Computed values

Task: estimate the SevenNet-0+D3(BJ) (machine-learned potential) result for gadolinium zirconate (#12) (remark: without LO-TO splitting).
Answer: highest phonon wavenumber at q = 0 (without LO–TO splitting) 803 cm^-1

Q: What does LDA give for Ga4InSb5 (Imm2) (remark: without LO-TO splitting)?
A: The highest phonon wavenumber at q = 0 (without LO–TO splitting) is 225 cm^-1.